DFT results

CoWP in Pnma was studied in PET-OMAD-S (machine-learned potential), where its unit cell volume equals 142.6 Å³ and its number of formula units Z equals 4.